Ba$_{2}$FeTaO$_{6}$(100) surface in Fm$\bar{3}$m, terminated by a half layer of Ba$_{2}$O$_{2}$, with FeTaO$_{4}$ beneath, from the bulk band edges by r2SCAN+U → surface IP 4.08 eV
C4H9PO4S in Pc, +3% uniaxial strain along [001] by r2SCAN+rVV10 → hole conductivity effective mass (directional harmonic mean) 1.853 mₑ
Sc$_{2}$Fe$_{3}$Ge in P6$_{3}$/mmc by r2SCAN meta-GGA → elastic shear modulus 83.9 GPa, Young's modulus E 204 GPa, Poisson's ratio (μ) 0.22, mass per unit volume 6.11 g/cm^3, inverse volume compressibility 121 GPa, universal elastic anisotropy index 0.09
NaV(NH$_{3}$)O$_{3}$ in P6$_{3}$ by r2SCAN meta-GGA → principal component of the electric field gradient at the nitrogen site -3.17 ×10²¹ V/m², quadrupole asymmetry parameter for nitrogen 0.00, magnitude of e²qQ/h at the N site 1.57 MHz, maximum nitrogen nuclear quadrupole resonance (NQR) frequency 1.18 MHz, principal component of the electric field gradient at the hydrogen site 2.91 ×10²¹ V/m², quadrupole asymmetry parameter for hydrogen 0.06
Mg$_{2}$Ge$_{3}$O$_{8}$ in C2/m, substitutional lithium impurity at the magnesium site by r2SCAN with HSE06 band edges (remark: further charges may be stable) → unpaired-electron count n$_{unp}$ at a net charge of 0 1, unpaired-electron count n$_{unp}$ at a net charge of -1 0.00
Na2InPuBr8 in P2/m by r2SCAN+rVV10 → magnetic moment 0.00 μB/atom
Hf$_{3}$Zr$_{3}$GaBi$_{2}$ in P$\bar{6}$2m, neutral bismuth vacancy, 27-site supercell by r2SCAN meta-GGA → electronic density of states near the Fermi level (within about 0.4 eV) 0.594 states/eV per atom
KScSe$_{2}$ in R$\bar{3}$m by r2SCAN meta-GGA → wavenumber of the lowest-lying optical phonon at the Brillouin zone centre (negative if imaginary) 108.8 cm⁻¹, one-third of the trace of the high-frequency dielectric tensor 5.775, zero-frequency electronic refractive index (directional average) 2.403, extraordinary minus ordinary refractive index -0.444